First-principles data

Q: What does DFT-r2SCAN give for Ba2PdInO6 (Fm-3m)?
A: The net magnetic moment μ is 0.1 μ_B/atom.

Task: estimate the DFT-r2SCAN result for monoclinic Y11Ta5O28 (Pm).
Answer: electron effective mass m* 9.80 m₀

Task: estimate the PET-OMat-S (machine-learned potential) result for CoPt3 (Pm-3m) (+3% biaxial strain in the (001) plane, other dimensions held).
Answer: min. optical phonon freq. at Γ (imag. as negative) 86.24 cm^-1

Task: estimate the DFT-r2SCAN result for orthorhombic Pb2PdO6 (Pnnm).
Answer: c-axis electron effective mass 0.32 m₀, m_e* along a 0.33 m₀ and b-axis electron effective mass 0.55 m₀

Q: What does DFT-PBEsol give for the (10-11) surface of Rh2Ni3 (R-3m) (6.7 Å film)?
A: The theoretical energy gap is 0.0 eV.

Q: What does r2SCAN+rVV10 with HSE06 band edges give for GeS(100) [Pnma] deposited on SnO2(110) [P42/mnm]?
A: The VBM of GeS relative to SnO2 is 2.77 eV and the CBM of GeS relative to SnO2 is 1.61 eV.

Q: What does DFT-r2SCAN give for AgInCr2O8·2H2O (P-1)?
A: The hole mass m_h at 28 degrees from [110] is 10 m₀, the effective mass of holes at 14° to the b-axis is 17 m₀ and the m_h* (16° from c*) is 27 m₀.

Task: estimate the r2SCAN with HSE06's shift result for amorphous germanium-tellurium-selenium-sulfur (40 at.% Ge, 12 at.% Te, 19 at.% Se and 29 at.% S) (remark: a learned potential made the glass).
Answer: optical constant n at 1550 nm 2.860

Task: estimate the DFT-r2SCAN result for tetragonal Ni5S4 (I-42m).
Answer: net magnetic moment μ 0.1 μ_B/atom

Q: What does DFT-HSE06 give for Cu8Se3S3 (R-3m)?
A: The theoretical energy gap is 0.0 eV.

Task: estimate the DFT-r2SCAN result for orthorhombic Y2ZnSi3 (Imm2).
Answer: smallest silicon–silicon separation d_min 2.30 Å, minimum zinc–silicon bond distance d_min 2.32 Å and minimum yttrium–silicon bond distance d_min 3.02 Å

Task: estimate the DFT-r2SCAN result for orthorhombic Cs (caesium) (Cmcm).
Answer: quadrupole asymmetry parameter for cesium 0.64

Task: estimate the r2SCAN+U result for trigonal AcCoIrO6 (P312).
Answer: Curie–Weiss temperature -112 K

Task: estimate the DFT-r2SCAN result for Pd9ZnBi2 (P4/mmm).
Answer: density of states at the Fermi level with spin-orbit coupling 0.31 per eV per atom

Task: estimate the DFT (LDA) result for cubic HgNi (Pm-3m) (-2.25% equibiaxial strain in (001), other strain components zero).
Answer: mean density of states in a window of roughly ±0.2 eV centred on E_F 0.582 states/eV per atom and average Fermi velocity 5.701 10⁵ m/s

Q: What does DFT-r2SCAN give for monoclinic La8Co2C (C2/m)?
A: The ρ × λ (worst axis) is 47.2 ×10⁻¹⁶ Ω m² and the transport spin polarisation is 11 %.

Q: What does PBE0 give for a B-on-N antisite neighboring a B-on-N antisite in h-boron nitride?
A: The charge-state transition level (+/0) referenced to the VBM is 1.16 eV, the charge-state transition level (0/-) referenced to the VBM is 4.26 eV and the charge-state transition level (-/2-) referenced to the VBM is 5.34 eV.

Q: What does DFT-r2SCAN give for BaAl2GeO6 (C2/c)?
A: The theoretical energy gap is 4.8 eV.

Q: What does DFT-r2SCAN give for a neutral vacant Ca site in monoclinic Ca2B6O11 (dicalcium hexaborate) (P21/c) (lattice site 4e, (x, y, z) = (0.03, 0.01, 0.28), at the Ca-rich chemical potential)?
A: The formation energy E_f is 10.9 eV.

Task: estimate the r2SCAN with spin–orbit coupling result for cubic VCrRuGa (F-43m).
Answer: orbital moment of V for a-axis magnetisation -0.010 μ_B, orbital moment of Cr for a-axis magnetisation 0.005 μ_B and orbital moment of Ru for a-axis magnetisation 0.016 μ_B

Task: estimate the DFT-r2SCAN result for orthorhombic HfNbO4 (Cmmm).
Answer: modulus of elasticity in shear 89.3 GPa, modulus of elasticity in tension 237 GPa, negative ratio of transverse to axial strain 0.33, ρ_calc 7.56 g/cm³, K 227 GPa and elastic anisotropy index Aᵁ 1.7

Task: estimate the DFT-PBEsol result for In2Ga3Sb5 (I-4m2).
Answer: incompressibility 47 GPa

Q: What does DFT-r2SCAN give for tetragonal NaEuCr2O8 (I-4m2)?
A: The E_above_hull is 0.0 meV per atom, the atomization energy per atom is 4.99 eV/atom and the ρ_calc is 4.13 g/cm³.

Q: What does DFT-r2SCAN give for a-SiO2/largely crystalline HfO2 with a mixed DyO_x–GeO_x layer (75% Dy, 25% Ge) (remark: a learned potential made the glass)?
A: The Vth change is -0.312 V, the added thickness is 2.558 Å and the excess energy per cation over the crystalline oxide is -0.002 eV.